First-principles data

trigonal La2RhPd3In2 (space group P3m1, no. 156) by r2SCAN meta-GGA → D(EF) 0.49 per eV per atom